{"compound": "tetragonal La5AlS4", "space_group": "#87", "method": "r2SCAN+rVV10", "energy above hull [meV/atom]": 71, "cohesive energy [eV/atom]": 5.72, "states at Fermi level [per eV per atom]": 0.39, "unenhanced Sommerfeld coefficient [mJ/(mol K²)]": 9.3, "density [g/cm³]": 5.28}